Calculated properties

| Crystal | Space group | Method | Energy above hull [meV/atom] | Cohesive energy [eV/atom] | States at Fermi level [per eV per atom] | Unenhanced Sommerfeld coefficient [mJ/(mol K²)] | Density [g/cm³] | Formation energy with spin-orbit coupling [eV/atom] |
|---|---|---|---|---|---|---|---|---|
| CaRu4Sb12 skutterudite | - | r²SCAN | 5 | 3.73 | 0.51 | 20.6 | 7.77 | -0.324 |
| TiTa8W2 | C2/m | r²SCAN | 23 | 7.69 | 1.03 | 26.7 | 16.06 | -0.025 |